Computed values

Q: What does PET-MAD-S 1.6+D3(BJ) (machine-learned potential) give for PbHgS₂ (R3m, no. 160)?
A: The unit cell volume (hexagonal axes) is 284.4 Å³, the number of formula units Z is 3 and the volume per atom is 23.70 Å³.

Q: What does PET-OMAD-S (machine-learned potential) give for InGaP₂ (P3m1, no. 156)?
A: The unit cell volume is 273.0 Å³ and the number of formula units Z is 3.

Q: What does HSEsol give for Ta2Ru (I4/mmm)?
A: The unit cell volume (6 atoms) is 96.46 Å³ and the volume per atom is 16.08 Å³.

Q: What does r2SCAN+rVV10 give for In₂Bi (Cmcm, no. 63)?
A: The volume of the unit cell is 341.4 Å³ and the number of formula units Z is 4.

Task: estimate the PBE+D3(BJ) result for HgMgSeTe (Pmm2).
Answer: cell volume V (4 atoms) 123.8 Å³ and volume per atom 30.96 Å³

Task: estimate the r2SCAN+D3(BJ)-ATM result for Ti5Si (R32).
Answer: unit-cell volume (hexagonal axes) 287.1 Å³ and number of atoms in the cell 18

Q: What does DFT-PBEsol give for ZrFeRhGa (F4̄3m, no. 216)?
A: The conventional cell volume is 228.4 Å³ and the number of formula units Z is 4.

Task: estimate the TM result for K₂CdO₂ (I4/mmm, no. 139).
Answer: cell volume V (10 atoms) 209.9 Å³ and volume per atom 20.99 Å³

Task: estimate the DFT-PBE result for SrCu₂SiSe₄ (Ama2, no. 40).
Answer: cell volume (Z = 4) 763.8 Å³

Q: What does DFT-PBEsol give for Nb (Im3̄m, no. 229)?
A: The unit-cell volume (2 atoms) is 34.86 Å³.

Q: What does DFT (r2SCAN) give for BaAg₂Au₃ (Cmcm, no. 63)?
A: The conventional cell volume (Z = 4) is 569.8 Å³.

Task: estimate the RPBE result for hexagonal Pd2Ge (P-62m).
Answer: cell volume 142.3 Å³ and number of formula units Z 3

Task: estimate the DFT (r2SCAN) result for In2TeS (Pmn21) (remark: doubtful: it relaxed to a cell whose proportions differ from the given one's by over 8%).
Answer: unit cell volume 240.9 Å³ and number of formula units Z 2

Task: estimate the SevenNet-l3i5+D3(BJ) (machine-learned potential) result for K₂Na₂GeO₄ (C2/m, no. 12).
Answer: cell volume 261.9 Å³, number of formula units Z 2 and volume per atom 14.55 Å³

Task: estimate the DFT (r2SCAN) result for LaAl (Cmcm, no. 63).
Answer: volume of the conventional unit cell 425.1 Å³ and number of formula units Z 8

Q: What does PET-OMat-S+D3(BJ) (machine-learned potential) give for InSbSe₂Te (R3m, no. 160)?
A: The cell volume V (hexagonal axes, Z = 3) is 408.7 Å³ and the volume per atom is 27.25 Å³.